Task: estimate the HSE06 result for Ca2SnO4 (Imma).
Answer: optical permittivity ε_opt 3.23, refr. index 1.80, optical anisotropy Δn 0.092, electronic zero-frequency reflectivity R(0) 0.081 and electronic polarizability 10.4 Å³ per formula unit

Q: What does HSE06 give for Co2VO3(PO4) (Cm)?
A: The optical permittivity ε_opt is 3.99, the refr. index is 2.00, the optical anisotropy Δn is 0.058, the electronic zero-frequency reflectivity R(0) is 0.111 and the electronic polarizability is 14.9 Å³ per formula unit.

Task: estimate the r2SCAN result for Mg2Ti3O8 (C2/m).
Answer: optical permittivity ε_opt 4.60, ionic contribution to the dielectric constant 34.6, refr. index 2.14, optical anisotropy Δn 0.376, electronic zero-frequency reflectivity R(0) 0.132 and electronic polarizability 18.3 Å³ per formula unit

Task: estimate the HSE06 result for Ca₄GeN₄ (No. 2).
Answer: optical permittivity ε_opt 5.11, refr. index 2.26, optical anisotropy Δn 0.066, electronic zero-frequency reflectivity R(0) 0.149 and electronic polarizability 18.9 Å³ per formula unit

Task: estimate the HSE06 result for Ga2S3 (I41md).
Answer: optical permittivity ε_opt 4.53, refr. index 2.13, optical anisotropy Δn 0.039, electronic zero-frequency reflectivity R(0) 0.130 and electronic polarizability 15.4 Å³ per formula unit
In experiments on Ga2S3 (β, monoclinic, Cc), the size of the birefringence is 0.0239 (single crystal). In experiments on Ga2S3 (γ, F-43m), the electronic permittivity is 5.8 (298 K, infrared reflectivity).

Task: estimate the r2SCAN and r2SCAN+rVV10 result for LiC₅H₃O₄N₂·H₂O (No. 1).
Answer: optical permittivity ε_opt 2.69, ionic contribution to the dielectric constant 1.35, refr. index 1.64, optical anisotropy Δn 0.339, electronic zero-frequency reflectivity R(0) 0.059 and electronic polarizability 14.1 Å³ per formula unit

Task: estimate the HSE06 result for LiFe(SeO₃)₂ (No. 122).
Answer: optical permittivity ε_opt 3.38, refr. index 1.84, optical anisotropy Δn 0.060, electronic zero-frequency reflectivity R(0) 0.087 and electronic polarizability 15.1 Å³ per formula unit

Task: estimate the HSE06 result for BaSrMnSe₃ (No. 62).
Answer: optical permittivity ε_opt 5.31, refr. index 2.30, optical anisotropy Δn 0.015, electronic zero-frequency reflectivity R(0) 0.156 and electronic polarizability 24.0 Å³ per formula unit